formula; space group; functional; electric field gradient Vzz at B [×10²¹ V/m²]; asymmetry parameter of the electric field gradient at B; B quadrupolar coupling constant CQ (absolute value) [MHz]; highest NQR transition frequency for B [MHz]
Ba3BP3O12; Ibca; DFT (r2SCAN); 0.36; 0.85; 0.352; 0.196